DFT results

r2SCAN gives hexagonal LiBe₂AlP₂Se (P6₃) an atomic volume of 16.1 Å^3/atom.

AM05 predicts that β-Ge3N4 (P63/m) (-2% biaxial strain in the (10-10) plane) has a theoretical bandgap energy of 2.40 eV.

r2SCAN predicts that rhombohedral SrHf₂Ta₂N₅ (R3̄m) has a shear modulus of 138 GPa and a Young's modulus of 346 GPa.

r2SCAN+rVV10 gives a ZrC (100) [Fm3̄m]/CaO (100) [Fm3̄m] junction a shortest nearest-neighbor distance across the interface of 2.40 angstrom and an interface dipole of 2.15 eV.

r2SCAN+rVV10 predicts that neutral antisite molybdenum on the tellurium sublattice (Mo_Te) in monoclinic ordered MoS₁.₅Te₀.₅ (C2/m) (24-atom cell, μ_i = μ_i(pure element)) has an E_f of 4.06 eV.

PET-OMAD-S+D3(BJ) (machine-learned potential) predicts that triclinic C₁₀H₁₀AuN₂Se₈ (P1̄) has a min. optical phonon freq. at Γ (imag. as negative) of 20.58 1/cm.

r2SCAN predicts that the 121Sb Mössbauer spectrum of AuSbAs (P213) has an isomeric shift of Sb referred to InSb of -2.29 mm/s, a Sb quadrupole coupling constant of 0.70 mm/s, an EFG tensor eigenvalue V_zz for Sb of -1.59 ×10²¹ V/m² and a (V_xx − V_yy)/V_zz at the Sb site of 0.00.

vdW-DF3-opt2 predicts that MgTaRu2 (Fm-3m) has a C44 of 93.71 GPa, a Poisson's ratio from the Hill-averaged bulk and shear moduli of 0.304, a longitudinal sound velocity v_l (polycrystalline) of 5.453 km s⁻¹, a transverse elastic wave velocity in the polycrystal of 2.895 km s⁻¹ and a Debye temperature from elastic wave velocities of 390.1 K.

r2SCAN+rVV10 gives an AlSb (100) [F4̄3m]/Ge (100) [Fd3̄m] junction a work of separation of 1.34 J m⁻², a shortest nearest-neighbor distance across the interface of 2.44 angstrom and an interface dipole of 0.0793 eV.

r2SCAN predicts that trigonal Ba₆CuAg (P3̄1c) has a shear modulus of 6.1 GPa, a Young's modulus of 15.4 GPa, a ν of 0.26, a ρ_calc of 3.83 g/cm3, an incompressibility K of 10.9 GPa and a universal anisotropy index A^U of 0.16.

r2SCAN with HSE06 band edges gives an aluminum atom occupying a tin lattice site (Al_Sn) in monoclinic Ca₂PtSnO₆ (P2₁/c) (remark: further charges may be stable) a number of unpaired spins in charge state 0 of 1 and a number of unpaired spins in charge state -1 of 0.00.

r2SCAN gives hexagonal CaPdSn (P6̄2m) a shear modulus of 31.2 GPa, a Young's modulus of 82.3 GPa, a ν of 0.32, a ρ_calc of 6.57 g/cm3, an incompressibility K of 75.0 GPa and a universal anisotropy index A^U of 0.10.

r2SCAN+U shifted to the HSE06 gap predicts that cubic Pb₂NiWO₆ (lead nickel tungstate) (Fm3̄m) has a refractive index n (λ → ∞) of 2.52, a high-frequency dielectric constant ε_∞ of 6.35, a refractive index n (λ = 589 nm) of 2.64, an Abbe number V_d of 17, a direct optical absorption onset E_onset at 1 μm⁻¹ of 3.91 eV and a theoretical energy difference ΔE (absorption onset minus band gap) of 0.14 eV.

GLLB-SC gives tetragonal SnCl₂F (I4/mmm) an electron effective mass of 0.34 m0.

PBEsol+DMFT predicts that Pt4CoAl5 (P4/mmm) (+1.5% shear strain between [001] and [100]) has a theoretical bandgap energy of 0.00 eV.

r2SCAN gives tetragonal U₂RuPt₃Si₄ (P4̄m2) a theoretical bandgap energy of 0.00 eV.

r2SCAN predicts that tetragonal Nd₂PdPtO₅ (P4₂/m) has an enthalpy of formation of -2.34 eV atom⁻¹.

r2SCAN predicts that tetragonal RhPdPt₂ (P4/mmm) has a B_0 of 232 GPa.

r2SCAN+rVV10 predicts that monoclinic C₁₈H₈N₅S₂ (P2₁/m) has a λ at the reflectance dip of 530 nm and a R_min at the reflectivity dip of 8 %.

r2SCAN predicts that VPt₃ on a 3C-SiC (001) substrate has an interfacial energy σ of 0.86 J m⁻².

r2SCAN predicts that orthorhombic LuScO₃ (lutetium scandium oxide) (Pnma) (remark: without LO-TO splitting) has a highest Γ-point phonon frequency of 676 1/cm.

r2SCAN+rVV10 gives triclinic C₈H₂₈AgBiBr₈N₄ (P1̄) an EFG tensor eigenvalue V_zz for Ag of -12.1 ×10²¹ V/m², a (V_xx − V_yy)/V_zz at the Ag site of 0.07, an EFG tensor eigenvalue V_zz for Bi of 6.09 ×10²¹ V/m², a (V_xx − V_yy)/V_zz at the Bi site of 0.19, an absolute value of eQV_zz/h at the bismuth nucleus of 62.1 MHz and a highest nuclear quadrupole resonance frequency of bismuth of 10.3 MHz.

r2SCAN+rVV10 predicts that Rb6AlSb3 (P21/m) has a shear modulus of 8.4 GPa, a Young's modulus of 21.5 GPa, a ν of 0.27, a ρ_calc of 3.79 g/cm3, an incompressibility K of 15.8 GPa and a universal anisotropy index A^U of 0.59.

r2SCAN+rVV10 predicts that monoclinic Ni₂RhTe₃ (P2₁/m) has a magnetization M of 0.00 μB per atom.